Computed values

formula; symmetry; functional; remark; magnetic moment [μB/formula unit]
NbRu2Al6; Fmmm, orthorhombic; mBEEF; another spin order may be lower; 1.99
RbSrBr3; R3c, rhombohedral; r2SCAN; -; 0.00
Li4TiSe4; Pnma; r2SCAN+rVV10; -; 0.00
Ru2FePb; Fm-3m, cubic; r2SCAN; another spin order may be lower; 4.49
Cs3Cd7; Cmmm, orthorhombic; r2SCAN; -; 0.00
NaCuTe; P-6m2; r2SCAN+rVV10; -; 0.00
MgHfAl; Cmcm, orthorhombic; r2SCAN; -; 0.00
CdSnGeSbP; P1, triclinic; HSE06; -; 0.00
Fe3Ge2; P-6m2, hexagonal; r2SCAN; -; 6.99
W4MoReO16F2; C2/m, monoclinic; r2SCAN; -; 0.00
Ce2AlVO6; P21/c, monoclinic; r2SCAN+U; the magnetic order is undecided; 4.0
Y15Fe4ScTa4O40; Pm, monoclinic; r2SCAN+U; -; 0.00
NiZrS2; P3m1, trigonal; r2SCAN; -; 0.00
ZrVRu2; P4/mmm, tetragonal; HSE12s; another spin order may be lower; 1.29
Mg3Rh3Sn; R-3m, rhombohedral; r2SCAN; -; 0.00
Cs2AgMn3F12; R-3m, rhombohedral; PBE+U; another spin order may be lower; 12.01
Fe4CoPb2; R-3m, rhombohedral; PBEsol; another spin order may be lower; 10.44
NdZnSbO; P4/nmm; HSE06; 4f moments left out; 0.00
NaFeS2; R-3m, rhombohedral; r2SCAN+rVV10; -; 0.00
VMnGaC; P-6m2, hexagonal; r2SCAN; another spin order may be lower; 2.91
Sn6SiO8; F-43m; r2SCAN+rVV10; -; 0.00
BiPtO4; P2/m, monoclinic; r2SCAN+rVV10; -; 0.00
β-Cu2P2O7; C2/m; PBEsol; other calculations of this phase find no net moment; 1.82
Cr5B3; I4/mcm, tetragonal; revPBE+D3; -; 0.00
Ba3Gd2P4S16; Pbcn, orthorhombic; B3LYP; in its own antiferromagnetic order; 0.00
BaGdAuSe3; Cmcm, orthorhombic; PBE; -; 0.00
CaInI3; Cmcm, orthorhombic; r2SCAN+rVV10; -; 0.00
K3Na2InO4; P21/c; r2SCAN; -; 0.00
LiGd3W3SiO16; P-4; r2SCAN; the magnetic order is undecided; 7.00
Cs3AuGe4; Pmmn, orthorhombic; r2SCAN; -; 0.00
TiAg; Fd-3m, cubic; PBEsol; doubtful: the cell isn't fully relaxed; 0.00
Ca2VO4; Pbam, orthorhombic; HSE06; -; 1.00